DFT results

r²SCAN+rVV10 with HSE06 band edges predicts that interstitial H in Cs2RbInP2 in Ibam has a transition level above valence band (+1/-1) of 1.13 eV and a transition level below conduction band (+1/-1) of 0.43 eV.

r²SCAN with HSE06 band edges gives Mo on V's site in AgZnVO4 in I-4 (remark: further charges may be stable) a transition level above valence band (+1/0) of 2.85 eV and a transition level below conduction band (+1/0) of 0.92 eV.